DFT results

NbZn₂Ga (space group P4/mmm); r²SCAN; V/N: 15.0 Å³/atom
HfTi2GeC4 (space group P3m1); r²SCAN; theoretical band gap Eg: 1.04 eV
Tl₂BaMo₂O₈ (space group R3̄m); r²SCAN; electric field gradient (EFG) Vzz at thallium nuclei: -7.83 ×10²¹ V/m²; asymmetry parameter of the electric field gradient at Tl: 0.00; electric field gradient (EFG) Vzz at barium nuclei: -20.3 ×10²¹ V/m²; asymmetry parameter of the electric field gradient at Ba: 0.00; magnitude of the Ba quadrupole coupling constant: 116 MHz; maximum barium nuclear quadrupole resonance (NQR) frequency: 58.1 MHz
monoclinic titanium trisulfide (101̄) on monoclinic tricalcium tungstate (101̄); r2SCAN+rVV10 with HSE06 band edges; valence band offset of TiS₃ with respect to Ca₃WO₆: 2.36 eV; conduction band offset of TiS₃ with respect to Ca₃WO₆: -1.18 eV
CaMgGe (space group F-43m); PBEsol+D3; lowest zone-center optical phonon frequency (negative if imaginary): 213.2 1/cm
CaCoNiAs₂ (space group I4̄m2); r²SCAN; ε1 at 633 nm: -3.0; absorptive part ε2 of the complex permittivity for 633 nm light: 14
Cu2InGaO4 (space group P-3m1), Si on Ga's site; r2SCAN with HSE06 band edges; ε(0/+1) − Ev: 1.79 eV; Ec − ε(0/+1): 0.08 eV
Na2Ga2S2TeSe (space group Pm), on the lattice of In2Ga2S2TeSe; PBEsol0; theoretical band gap Eg: 2.41 eV
LuScO₃ (space group Pnma), n-type carriers; HSE06 with spin–orbit coupling; maximum power factor divided by relaxation time at 300 K: 16 ×10¹⁰ W/(m K² s); maximum power factor divided by relaxation time at 600 K: 38 ×10¹⁰ W/(m K² s); maximum power factor divided by relaxation time at 900 K: 45 ×10¹⁰ W/(m K² s)
Y₃ScO₄Br₄ (space group Amm2); r2SCAN+rVV10 shifted to the HSE06 gap; optical absorption edge at 1 μm⁻¹ (direct transitions only): 5.51 eV; theoretical E_onset − Eg: 0.27 eV; optical absorption edge at 10 μm⁻¹ (direct transitions only): 5.89 eV; absorption coefficient at 589 nm from direct transitions: 0.00 per μm; ideal solar cell efficiency η (thickness L = 0.5 μm, direct absorption): 0.0 %
Li₂ZrSnSe₄ (space group P2/m); r²SCAN; NN Zr–Se separation: 2.69 Å; NN Li–Se separation: 2.73 Å; NN Sn–Se separation: 2.90 Å
KNaAuBi (space group P2₁/m); r2SCAN+rVV10; E(VB) − E(VB−1): 0.00 eV
Y2N (space group P-3m1); r2SCAN+rVV10; electron count per formula unit in the interstitial region: 0.19
Dy3BiO7 (space group Cmcm); r²SCAN; V/N: 13.8 Å³/atom
CoU₂O₆ (space group P321), at 600 K; r2SCAN+U; intragrain lattice thermal conductivity along a for a grain size of 100 nm: 2.0 W/(m K); b-axis lattice thermal conductivity of a single 100 nm grain: 2.0 W/(m K); κL along c in a single 100 nm grain: 2.7 W/(m K)
PaPdGeH (space group P3m1); r²SCAN; electron DOS effective mass: 12 mₑ; 300 K effective density of conduction-band states NC: 1.1e+21 cm^-3; splitting between the lowest and second-lowest conduction bands: 0.14 eV; hole effective mass mh*: 1.1 mₑ; hole density-of-states effective mass: 4.1 mₑ; NV (300 K): 2.1e+20 cm^-3
SnInPSe (space group P3m1); HSE06+D3(BJ); theoretical band gap Eg: 0.72 eV
ordered Ge₀.₁₂₅Si₀.₈₇₅O₂ (space group P3₁21); r²SCAN; hull distance: 13 meV per atom; cohesive energy per atom: 6.28 eV/atom; density: 2.86 g/cc
Cs₂CuCl₃ (space group C2/c); r2SCAN+rVV10; ΔHf: -1.77 eV/atom
CaHfAs₂ (space group R3̄m); r²SCAN (remark: metallic, and in good metals electrons carry most of the heat); K/G: 1.44; vl: 4.75 km/s; sound velocity vT (shear mode): 2.85 km/s; Debye velocity: 3.15 km/s; Debye temperature: 331 K; minimal lattice thermal conductivity (k_min): 0.72 W/(m K)
C₂H₆N₆O₂ (space group Cc); r2SCAN+rVV10; V/N: 8.6 Å³/atom
HfO₂ (space group C2/m); r²SCAN; density: 8.94 g/cc; decomposition energy (negative if stable): 81 meV per atom; cohesive energy per atom: 7.74 eV/atom [observed: HfO2 (phase not stated): cohesive energy = 7.815 eV per atom (heats of formation); HfO2 (tetragonal, P42/nmc): density = 10010 kg/m³, or 10.01 g/cm³]
SrRhZn11 (space group C2/m); r²SCAN; R(450 nm): 62 %; R(550 nm): 64 %; R(633 nm): 66 %; R(650 nm): 68 %
CuPd2Sn (space group Fm-3m); PET-OMat-S (machine-learned potential); lowest zone-center optical phonon frequency (negative if imaginary): 115.0 1/cm